Computed values

Within r²SCAN+rVV10, SbSiTe3 [R-3] is found to have a unit cell volume (hexagonal axes, 30 atoms) of 972.6 Å³.
Within HSE06, IrSbTe [Pca21] is found to have a cell volume (Z = 4) of 262.6 Å³.
Zn2FeScO5 [Pnma] was studied in r²SCAN+U, where its cell volume equals 833.8 Å³ and its number of atoms in the cell equals 72.
Within r²SCAN+SOC, ZrPt2Zn [P4/mmm] is found to have a cell volume of 65.25 Å³ and a number of atoms in the cell of 4.
In2GaP2Sb [Imm2] was studied in r2SCAN, where its volume of the unit cell (Z = 2) equals 319.1 Å³.
Cs2AgCaCl6 [P4/mmm] was studied in r²SCAN+rVV10, where its volume of the conventional unit cell (Z = 1) equals 288.7 Å³.
PbGa [Pm-3m] was studied in PET-MAD-S 1.6 (machine-learned potential), where its cell volume (Z = 1) equals 50.88 Å³.
Within r2SCAN, BaPd2Sn2 [P4/nmm] is found to have a unit cell volume of 245.5 Å³, a number of formula units Z of 2 and a volume per atom of 24.55 Å³.